Simulation summary

Q: What does r2SCAN meta-GGA give for Ba10Ge7O3 (No. 187)?
A: The shear modulus is 23.1 GPa, the Young's modulus (Y) is 58.0 GPa, the negative ratio of transverse to axial strain is 0.25, the density is 5.21 g/cm3, the modulus of hydrostatic compression is 38.6 GPa and the universal anisotropy factor AU is 0.13.

Q: What does HSE06+SOC give for holes in SrNb2O6 (C2/m)?
A: The maximum S²σ/τ at 300 K is 24 ×10¹⁰ W/(m K² s), the maximum S²σ/τ at 600 K is 36 ×10¹⁰ W/(m K² s) and the maximum S²σ/τ at 900 K is 39 ×10¹⁰ W/(m K² s).

Q: What does r2SCAN meta-GGA give for FeRh4Zn2Ga (No. 123)?
A: The normalized volume derivative of the magnetic moment, (V/M)(dM/dV) is 0.54 and the modulus of hydrostatic compression is 208 GPa.

Task: estimate the HSE06+SOC result for the Al0.4375Ga0.5625P0.6875Sb0.3125/GaAsP (P content 87.5%) interface grown on GaAs(001).
Answer: barrier height for electrons going from Al0.4375Ga0.5625P0.6875Sb0.3125 to GaAs0.125P0.875 -0.129 eV, barrier height for holes going from Al0.4375Ga0.5625P0.6875Sb0.3125 to GaAs0.125P0.875 0.235 eV, calculated band gap of Al0.4375Ga0.5625P0.6875Sb0.3125 1.51 eV and calculated band gap of GaAs0.125P0.875 1.61 eV

Task: estimate the r2SCAN meta-GGA result for TaPdAu4 (C2/m).
Answer: absorption cross section per particle volume (C_abs/V) for a small sphere immersed in water, 400 to 700 nm 12 μm²/μm³ and absorption cross section per particle volume (C_abs/V) for a small sphere immersed in water, 700 to 1350 nm 4.9 μm²/μm³

Q: What does r2SCAN+rVV10 with HSE06 band edges give for bct In(101)/tetragonal LaOCl(001) (remark: this method failed a lab check: a barrier's change between two metals on one substrate)?
A: The n-type Schottky barrier height is 1.43 eV and the p-type Schottky barrier height is 4.17 eV.

Q: What does r2SCAN+U+rVV10 give for KMnCrCl6 (P-31c)?
A: The spin splitting between the valence band edges is 1.05 eV and the energy separation between the spin-up and spin-down conduction band minima is 1.27 eV.

Task: estimate the r2SCAN meta-GGA result for LaAu4Zn9 (No. 140).
Answer: width of the hyperbolic region 0.00 eV and average imaginary part of the interband relative permittivity (800–2500 nm) 50

Task: estimate the HSE06 hybrid DFT result for CuO (No. 131) (+1.5% biaxial strain in the (100) plane).
Answer: lowest optical-branch frequency at the BZ center (negative for an imaginary mode) 169.3 cm⁻¹

Q: What does HSE06 hybrid DFT give for Ba2La2O5 (No. 62)?
A: The calculated band gap is 3.92 eV.

Task: estimate the band alignment in G0W0 (on r2SCAN's bands) result for the (110) surface of CsH (Pm-3m) (remark: about 0.4 eV less on a face of like energy).
Answer: IP (G0W0, most stable surface) 4.43 eV and EA (G0W0, most stable surface) -0.47 eV

Task: estimate the r2SCAN meta-GGA result for Rh substituting for Sc in Sc4C3 (I-43d) (1 in 16).
Answer: calculated widest band gap in the vicinity of the Fermi level 0.354 eV and calculated energy of the lowest unoccupied state relative to the highest occupied state 0.354 eV

Task: estimate the r2SCAN+U result for Ni2CrO2(BO3) (Pbam).
Answer: magnitude of CQ(B) 2.63 MHz and highest ν_NQR(B) 1.31 MHz

Task: estimate the r2SCAN+rVV10 result for orthorhombic CdP2(100) on tetragonal SnO(001).
Answer: interface separation energy 0.47 J/m², shortest film–substrate distance 3.19 angstrom and interface dipole 0.38 eV

Task: estimate the r2SCAN meta-GGA result for Ti2MnCo9 (No. 160).
Answer: manganese site moment 3.34 μ_B

Task: estimate the r2SCAN meta-GGA result for Ca5Cu6O12 (P2/c).
Answer: ΔEf -1.84 eV per atom

Task: estimate the r2SCAN meta-GGA result for Ni7PtSi8 (No. 2).
Answer: stiffness matrix element C45 7.2 GPa, stiffness matrix element C46 -0.1 GPa and stiffness matrix element C56 -0.5 GPa

Task: estimate the SevenNet-l3i5+D3(BJ) (machine-learned potential) result for K2CaBr4 (No. 12).
Answer: incompressibility 19 GPa

Task: estimate the HSE06 hybrid DFT result for Cl on O's site in ilmenite-type CuVO3 (R-3) (remark: further charges may be stable).
Answer: (+1/0) donor level above the valence band 0.49 eV and donor ionization energy (+1/0) 0.96 eV

Q: What does HSE06+SOC give for electrons in Sr6Mg7H26 (C2/m)?
A: The maximum S²σ/τ at 300 K is 9.0 ×10¹⁰ W/(m K² s), the maximum S²σ/τ at 600 K is 16 ×10¹⁰ W/(m K² s) and the maximum S²σ/τ at 900 K is 21 ×10¹⁰ W/(m K² s).

Q: What does r2SCAN meta-GGA give for Er5Tl3 (No. 193)?
A: The N(EF) with SOC is 1.00 per eV per atom.

Q: What does r2SCAN+rVV10 give for Al36Hf7.4O32.3N24.3 glass (remark: a learned potential made the glass)?
A: The Born effective charge averaged over Al atoms is 2.71 e, the Born effective charge averaged over Hf atoms is 4.38 e, the Born effective charge averaged over N atoms is -2.48 e and the Born effective charge averaged over O atoms is -2.15 e.

Q: What does r2SCAN meta-GGA give for ScHf4N5 (No. 166)?
A: The incompressibility is 267 GPa.

Task: estimate the HSE06 hybrid DFT result for C12H14CdN4O7S (Cc).
Answer: calculated band gap 3.52 eV